DFT results

Q: What does r²SCAN give for NiB4 (Cm, monoclinic)?
A: The reflectance (450 nm) is 35 %, the reflectance (550 nm) is 35 %, the reflectance (633 nm) is 35 % and the reflectance (650 nm) is 36 %.

Task: estimate the r²SCAN result for Ni_i diffusion in bixbyite Sc2O3 (Ia-3, cubic) (charge state +2, unpaired electrons: 2).
Answer: migration barrier (in all three dimensions) 1.83 eV

Task: estimate the r²SCAN result for Pb3(SeO3)2I2 (C2/c, monoclinic).
Answer: elastic constant (C46) 0.2 GPa

Q: What does r2SCAN+DMFT at 600 K with U = 7.5 eV and a fixed double counting, paramagnetic give for Li4NiCuN2 (P-3m1, trigonal) (u: 7.5, double counting: fixed, bands: r2scan, kelvin: 600)?
A: The paramagnet's gap by DMFT is 0.0 eV, the paramagnet's largest lasting local moment along one axis by DMFT is 0.68 μB and the largest instantaneous local moment along one axis by DMFT is 1.08 μB.

Q: What does MACE-MPA-0 (machine-learned potential) give for AgCu5 (P4/mmm, tetragonal)?
A: The elastic constant C44 is 69.34 GPa, the Poisson's ratio (Hill average) is 0.345, the longitudinal speed of sound in a polycrystal is 4.404 km/s, the transverse speed of sound in a polycrystal is 2.140 km/s and the elastic Debye temperature is 303.9 K.

Task: estimate the r²SCAN result for RhPd3Sb2 (C2/m, monoclinic).
Answer: width of hyperbolic range 0.00 eV and mean interband ε2 from 800 to 2500 nm 36

Task: estimate the r2SCAN+rVV10 result for Ta2V3Mn (R-3m, rhombohedral).
Answer: volume 14 Å³ per atom

Q: What does r2SCAN+U give for Ca3Mo2O7 (Cc, monoclinic)?
A: The bulk modulus is 155 GPa.

Q: What does PBEsol give for Cd2PtO4 (Pbam, orthorhombic)?
A: The lowest optical phonon at the zone centre (negative if imaginary) is 68.56 cm⁻¹.

Q: What does r2SCAN with HSE06 band edges give for F at the S position (F_S) in Ag2ZnSiS4 (Pmn2_1, orthorhombic) (lattice site 2a (0 0.39 0.85), growth environment most favourable for its incorporation)?
A: The formation energy with Fermi level in mid gap is 1.27 eV.

Q: What does SG4 give for Mo2W2Ir2PtAg (Pm, monoclinic) (2/2 SL)?
A: The density of states within about 0.4 eV of the Fermi level is 0.569 states/eV per atom.

Q: What does r²SCAN give for BaHo2O4 (Pnma, orthorhombic)?
A: The highest phonon frequency is 583 cm-1, the highest longitudinal phonon frequency at gamma is 582 cm-1, the mean phonon frequency is 268 cm-1, the Debye temperature of the mean phonon frequency is 513 K, the widest phonon gap is 15 cm-1 and the zero point energy is 49.8 meV/atom.

Task: estimate the r2SCAN shifted to the HSE06 gap result for MgAlH5 (C222_1, orthorhombic).
Answer: refractive index at long wavelengths 1.95, electronic permittivity 3.79, refractive index at 589 nm 2.00, birefringence at long wavelengths 0.054, birefringence at 589 nm 0.061 and Abbe number 25

Q: What does r2SCAN+rVV10 give for Cs2Co6Ni9In13Sb4 (R-3m, rhombohedral)?
A: The calculated band gap is 0.0 eV.

Q: What does r²SCAN give for NaSrLaZn3O6 (Pna2_1, orthorhombic)?
A: The formation energy is -2.3 eV per atom.

Q: What does r²SCAN give for the (110) surface of ZnV2O6 (Pbcn) (ending in O over O and V, from the bulk band edges)?
A: The surface ionization energy is 8.8 eV.

Task: estimate the r2SCAN+rVV10 result for Sr3In2As4 (C2/c, monoclinic).
Answer: shear modulus 25.6 GPa, Young's modulus 64.7 GPa, Poisson ratio 0.26, density 5.05 g/cm³, hydrostatic bulk modulus 44.7 GPa and universal anisotropy index 0.61

Task: estimate the r²SCAN result for Cs2Ba2NpO6 (C2/m, monoclinic).
Answer: energy above hull 28 meV/atom, cohesive energy 5.17 eV/atom, density 5.63 g/cm³ and formation energy with spin-orbit coupling -2.759 eV/atom

Q: What does r²SCAN give for V2Mn3Al3 (Immm, orthorhombic)?
A: The field gradient Vzz (V) is 1.21 ×10²¹ V/m², the field gradient's asymmetry (V) is 0.89, the quadrupole coupling size (V) is 1.52 MHz and the highest NQR line (V) is 0.298 MHz.

Q: What does PBEsol give for chalcopyrite CuAlTe2 (ε_biax = -2.4% in the (001) plane)?
A: The lowest optical phonon at the zone centre (negative if imaginary) is 55.66 cm⁻¹.

Task: estimate the r²SCAN result for Be2TeSe (P-4m2, tetragonal).
Answer: nearest neighbours (Be–Se) 2.28 Å and nearest neighbours (Be–Te) 2.41 Å

Q: What does r²SCAN give for Mn3SnGe2 (P6/mmm, hexagonal)?
A: The formation energy is -0.1 eV per atom.

Task: estimate the r2SCAN+rVV10 result for Na3LaSc2Se6 (C2/m, monoclinic).
Answer: volume 24 Å³ per atom

Task: estimate the HISS result for the (110) surface plane of SrMg2Bi2 (C2/m, monoclinic) (film 9.0 angstroms in thickness).
Answer: calculated smallest direct gap 1.400 eV